formula & symmetry & case & theory & remark & result & measured \\
\hline
Al$_2$Ru$_3$Ta & #123 & same cell size and shape as TaRu$_3$In$_2$ & PET-MAD-S 1.6 (machine-learned potential) & - & lowest optical phonon at the zone centre (negative if imaginary) 78.48 cm⁻¹ & - \\
Rh$_2$ZrSr & #123 & - & GGA-PBEsol & - & lowest optical phonon at the zone centre (negative if imaginary) 79.95 cm⁻¹ & - \\
Ta2O5 & Pmmn & +1.5% uniaxial strain along [010] & GGA-PBEsol & - & lowest optical phonon at the zone centre (negative if imaginary) 21.07 cm⁻¹; mean lattice thermal conductivity at 300 K 11.40 W/(m K); mean lattice thermal conductivity at 300 K with a single isotope of each element 11.41 W/(m K) & Ta2O5 (phase not stated): thermal conductivity = 0.2 W/(m K) (thin film coating, photothermal displacement) \\
β-BeO & - & ε_[110] = -2%, uniaxial & GGA-PBEsol & - & lowest optical phonon at the zone centre (negative if imaginary) 175.8 cm⁻¹ & - \\
Pb2Sn2Se2STe & Cm & +1% biaxial strain in the (001) plane & r2SCAN meta-GGA & doubtful: the cells may differ in a second way, such as a distortion that only some of them made, so their differences needn't come from the stated change & lowest optical phonon at the zone centre (negative if imaginary) -49.16 cm⁻¹ & - \\
Cu3Au-type Pt$_3$Cr & - & biaxially strained by +0.75% in the (001) plane & r2SCAN meta-GGA & - & lowest optical phonon at the zone centre (negative if imaginary) 115.4 cm⁻¹ & - \\
Mg2EuAs2 & P-3m1 & - & HSE06 hybrid DFT & - & lowest optical phonon at the zone centre (negative if imaginary) 94.60 cm⁻¹ & - \\
BeCd3SeTe3 & Pmm2 & - & r2SCAN meta-GGA & - & lowest optical phonon at the zone centre (negative if imaginary) 27.87 cm⁻¹; mean electronic relative permittivity 7.223; long-wavelength refractive index (mean over directions) 2.688 & - \\
BiP$_3$O$_4$F$_4$ & #1 & - & HSE06+D3(BJ) & - & lowest optical phonon at the zone centre (negative if imaginary) 49.77 cm⁻¹ & - \\
TiTa2W3 & Cmm2 & - & GGA-PBEsol & - & lowest optical phonon at the zone centre (negative if imaginary) 46.41 cm⁻¹; electron-phonon coupling constant λ 1.000; electrons' mean free path at 300 K 4.430 nm & - \\
Nb$_2$Ca$_3$O$_8$ & #12 & - & r2SCAN+D3(BJ)-ATM & - & lowest optical phonon at the zone centre (negative if imaginary) 38.65 cm⁻¹; mean electronic relative permittivity 3.485; long-wavelength refractive index (mean over directions) 1.867 & - \\
Ni$_2$LuSi$_2$ & #139 & under uniaxial strain of +2% in the [100] direction, other dimensions fixed & PET-OMat-S (machine-learned potential) & - & lowest optical phonon at the zone centre (negative if imaginary) 127.6 cm⁻¹ & - \\
Zn3CdO2S2 & C2 & - & r2SCAN meta-GGA & - & lowest optical phonon at the zone centre (negative if imaginary) 80.75 cm⁻¹; mean electronic relative permittivity 5.397; long-wavelength refractive index (mean over directions) 2.323 & - \\
K2GaInO4 & P2/m & - & HISS+SOC & - & lowest optical phonon at the zone centre (negative if imaginary) 111.0 cm⁻¹ & - \\
La$_2$PSb & #123 & same cell size and shape as La$_2$AsSb & DFT-LDA & - & lowest optical phonon at the zone centre (negative if imaginary) 66.01 cm⁻¹ & - \\
Zn$_2$CuNiAu$_2$Ti$_2$ & #115 & - & PET-OMat-S (machine-learned potential) & - & lowest optical phonon at the zone centre (negative if imaginary) -29.69 cm⁻¹ & - \\